DFT results

With DFT (r2SCAN), we obtain for YGe (No. 62) a cell volume (Z = 4) of 181.6 Å³.